Calculated properties

compound & symmetry & case & method & remark & result & measured \\
\hline
Al4B3Sb7 & No. 44 & - & r²SCAN & - & vL (polycrystal) 5.176 km/s; shear sound speed (polycrystalline) 3.063 km/s; Debye temperature ΘD from the average sound velocity 348.6 K & - \\
K2NiF4-type Ca2SiO4 & - & small hole polaron & r²SCAN & - & trapping energy 0.42 eV; energy level above the valence band maximum 1.40 eV; lattice deformation energy 0.98 eV; activation energy for hopping 0.17 eV & - \\
Sc4Pd3Al & No. 123 & - & r²SCAN & - & density of electronic states at εF 0.61 per eV per atom & - \\
MgSnAsP & No. 24 & H_{i} & r2SCAN+rVV10 with HSE06 band edges & - & (+/-) thermodynamic transition level above the valence band edge 1.24 eV; (+/-) thermodynamic transition level below the conduction band edge 0.47 eV & - \\
Ba2GeSiN4 & No. 82 & - & AK13 & - & electron effective mass 2.09 m_e & - \\
MgPd4Sn5 & No. 12 & - & r²SCAN & - & EFG Vzz (Mg) 2.21 ×10²¹ V/m²; asymmetry parameter of the electric field gradient at Mg 0.08; Mg quadrupolar coupling magnitude 10.6 MHz; frequency of the uppermost Mg NQR line 3.18 MHz & - \\
Pd3Al & No. 194 & - & EAM (force field) & - & lowest optical-branch frequency at the BZ center (negative for an imaginary mode) 72.14 cm-1 & - \\
HfZrMoRh & No. 99 & - & r²SCAN & - & a 3.291 Å; c-axis length 6.589 Å; density 10.90 g/cm3; average nearest-neighbor distance ⟨dNN⟩ 2.844 Å & - \\
Tl2CaMnBr6 & No. 148 & - & r2SCAN+U+rVV10 & - & EFG Vzz (Mn) 0.40 ×10²¹ V/m²; asymmetry parameter of the electric field gradient at Mn 0.00; Mn quadrupolar coupling magnitude 3.15 MHz; frequency of the uppermost Mn NQR line 0.946 MHz; EFG Vzz (Br) 12.1 ×10²¹ V/m²; asymmetry parameter of the electric field gradient at Br 0.07 & - \\
Cs2Ru(NO)Cl5·2H2O & No. 14 & migration of the Cl vacancy, ion charge: -1, path: the easiest that leads in all three directions & r2SCAN on a learned potential's paths & - & 3D migration barrier 2.39 eV & - \\
LaEuIr2B2N2 & No. 99 & - & r²SCAN & - & net magnetization 0.8 μB per atom & - \\
La3Pt6Zn2 & No. 229 & - & r²SCAN & - & first-neighbor distance r(Pt–Zn) 2.62 Å; first-neighbor distance r(La–Pt) 3.09 Å & - \\
C2H7CmO8S & No. 2 & - & r2SCAN+rVV10 & - & formation energy relative to the convex hull 33 meV/atom; E_coh 4.68 eV/atom; density 4.13 g/cm3; total moment μ_tot 7 μB per formula unit; SOC-corrected formation energy -1.421 eV/atom & - \\
MnCuNi2Al4 & No. 123 & - & MACE-MPA-0 (machine-learned potential) & - & lowest optical-branch frequency at the BZ center (negative for an imaginary mode) 118.1 cm-1 & - \\
wurtzite-stannite Li2CdGeS4 & - & - & r2SCAN+rVV10 & - & net magnetization 0.0 μB per atom & - \\
LiZn2InS4 & No. 121 & - & r²SCAN & - & volume per atom 21 Å^3/atom & - \\
BaVS3 & No. 63 & - & r2SCAN+U+rVV10 & - & density 3.97 g/cm3 & BaVS3 (hexagonal, P63/mmc): density 4.28 g/cm³ (X-ray diffraction) \\
LaLiCdAs2 & No. 156 & - & PBEsol & - & volume per atom 23 Å^3/atom & - \\
amorphous Fe-Zr-Co-Si alloy (14 at.% Zr, 9 at.% Co and 6 at.% Si, balance Fe) & - & - & r²SCAN & a learned potential made the glass; some cells are partly ordered & density 7.40 g/cm3 & - \\
RbK2PuO5 & Immm & - & r²SCAN & - & first-neighbor distance r(Pu–O) 1.93 Å; first-neighbor distance r(K–O) 2.67 Å; first-neighbor distance r(Rb–O) 3.13 Å & - \\
Ca2MgTaO6 & No. 14 & - & r²SCAN & - & shear modulus μ 63.2 GPa; E-modulus 164 GPa; Poisson's coefficient ν 0.30; density 5.30 g/cm3; hydrostatic bulk modulus 137 GPa; universal anisotropy 0.10 & - \\
La2Ir4Ge3P & No. 115 & - & r²SCAN & - & single-crystal elastic constant C11 260 GPa; single-crystal elastic constant C12 119 GPa; single-crystal elastic constant C13 119 GPa; single-crystal elastic constant C33 256 GPa; single-crystal elastic constant C44 73.5 GPa; single-crystal elastic constant C66 60.5 GPa & - \\
WMoS4 & Amm2 & - & r2SCAN and r2SCAN+rVV10 & - & index of refraction for a-polarized light 3.725; refractive index nb (E ∥ b) 2.306; refractive index nc (E ∥ c) 3.695 & - \\
Ba2InGaO5 & Imma & Co on Ga's site & HSE06 & - & (+/0) thermodynamic transition level above the valence band edge 0.14 eV; donor ionization energy (+/0) 2.77 eV; acceptor ionization energy (0/-) 1.83 eV; (0/-) thermodynamic transition level below the conduction band edge 1.08 eV & - \\